* ordered AlSb0.5As0.5 (P-4m2): r2SCAN+rVV10 bulk/shear modulus ratio 1.76, speed of longitudinal sound waves 5.36 km/s, speed of sound (transverse waves) 3.05 km/s, mean sound speed 3.39 km/s, characteristic Debye temperature Θ 342 K, κ_min 0.73 W/(m·K)
* ZnGa2Te2S2 (P1): r2SCAN with spin–orbit coupling conductivity-to-relaxation-time ratio (undoped, most conductive direction, 900 K) 0.00014 ×10¹⁸ per Ω m s, undoped electrical conductivity over relaxation time along the second principal axis at 900 K 6.4e-05 ×10¹⁸ per Ω m s, smallest principal value of intrinsic σ/τ at 900 K 4.4e-05 ×10¹⁸ per Ω m s
* ZrNbMo (Imma), tungsten incorporated on the molybdenum sublattice, 25% W substitution: HSE06 electronic density of states near the Fermi level (within about 0.4 eV) 0.901 states/eV per atom
* RhSbSe (P2_13): optB86b-vdW (remark: doubtful: it includes the strain energy of another functional's geometry) heat of formation -0.55 eV atom⁻¹
* Zr3Cu4Ge2 (P-62m): r2SCAN density of states at the Fermi energy 0.36 per eV per atom
* TlEuMo2O8 (P4/nnc): r2SCAN high-frequency edge of the phonon DOS 925 cm-1, mean phonon frequency 341 cm-1, first-moment Debye temperature 655 K, maximum phonon gap 375 cm-1, zero-point energy 63.5 meV/atom, cV(298 K) 0.342 J g⁻¹ K⁻¹
* Ba2HfZrP4 (P2/m): r2SCAN bulk modulus B 76 GPa
* Rb2SbCl3F2 (P-1): r2SCAN+rVV10 convex hull distance ΔE_hull 0.0 meV/atom, atomisation energy per atom 3.49 eV atom⁻¹, mass density 3.57 g/cc, spin-orbit-corrected formation energy per atom -2.215 eV atom⁻¹
* TiAlIr2Co4 (Pmm2): GAM electronic density of states near the Fermi level (within about 0.4 eV) 1.126 states/eV per atom, spin polarization near EF -64.46 %, maximum atom-resolved spin moment 1.724 μ_B
* Ni3CoS4 (P-43m): r2SCAN ε′(633 nm) -3.5, absorptive part ε2 of the complex permittivity for 633 nm light 9.0
* Sn3TeS8 (R-3m): HSE06 with spin–orbit coupling intrinsic conductivity normalised by the relaxation time τ at 600 K 0.0011 ×10¹⁸ per Ω m s, intrinsic conductivity normalised by the relaxation time τ at 900 K 0.042 ×10¹⁸ per Ω m s
* Pd3CuGa (Cmcm): r2SCAN absorptive part ε2 of the interband dielectric function averaged from 800 to 2500 nm 34
* BaSr4Au2O8 (I4/mmm): r2SCAN cV(298 K) 0.315 J g⁻¹ K⁻¹
* LaCu2BiO2Te2 (Cmm2): M05 calculated lowest direct bandgap 2.036 eV, median ħω of optical transitions 5.369 eV
* Rb2RaBr4 (I-42d): r2SCAN+rVV10 convex hull distance ΔE_hull 0.0 meV/atom, atomisation energy per atom 3.54 eV atom⁻¹, mass density 4.69 g/cc, spin-orbit-corrected formation energy per atom -2.212 eV atom⁻¹
* CaAuAl(100) surface (P4/nmm), 10.7 Å slab: r2SCAN mean nearest-neighbour distance 2.764 Å, distance between the top and bottom atomic planes of the slab 8.751 Å, shortest interatomic distance 2.539 Å
* Nb4RhPt3 (C2/m): r2SCAN Vzz at the Rh nucleus -2.27 ×10²¹ V/m², asymmetry parameter of the electric field gradient at Rh 0.13
* FeCo3Ni12 (P4/mmm): PET-OMat-S (machine-learned potential) Hill-averaged shear modulus GH 94.04 GPa, Young's modulus (Voigt–Reuss–Hill average) 240.5 GPa, elastic modulus C11 257.6 GPa, elastic modulus C12 143.2 GPa, elastic modulus C13 142.9 GPa, elastic modulus C33 257.8 GPa
* GeAsSe (C2/m), nitrogen incorporated on the selenium sublattice: r2SCAN+rVV10 with HSE06 band edges no. of unpaired electrons for defect charge 0 1, no. of unpaired electrons for defect charge -1 0.00
* Ba3Ir2O9 (R-3c): r2SCAN largest magnetic moment from the spin density integrated over an atomic sphere 0.95 μ_B, min E(other magnetic orders) − min E(altermagnetic orders) -43 meV per magnetic atom
* V4AgS8(001) surface (I-4m2), 14.4 Å slab: PBEsol net magnetization 0.24 Bohr magnetons per atom
* CaNiPd2 (P4/mmm), (212) surface: PBEsol workfunction 3.79 eV
* La5IrSb2 (Pnma): r2SCAN+rVV10 heat of formation -1.08 eV atom⁻¹
* NbWCr2 (Fm-3m): r2SCAN (remark: metallic, and in good metals electrons carry most of the heat) bulk/shear modulus ratio 2.57, speed of longitudinal sound waves 5.70 km/s, speed of sound (transverse waves) 2.89 km/s, mean sound speed 3.23 km/s, characteristic Debye temperature Θ 398 K, κ_min 1.1 W/(m·K)